## Zn2SnAs3 [Cm], Imm2 order
HSE06 results
remark: doubtful: it includes the strain energy of another functional's geometry
ΔE vs. Cc order: 0.665 meV atom⁻¹